Simulation summary

Compound & Symmetry & Theory & Remark & Frequency-doubling coefficient d31 [pm/V] & Frequency-doubling coefficient d33 [pm/V] & Frequency-doubling coefficient d32 [pm/V] \\
\hline
HK3OS4W & Pmn21 & r2SCAN & signs depend on the cell's orientation & 2.87 & 0.80 & -0.63 \\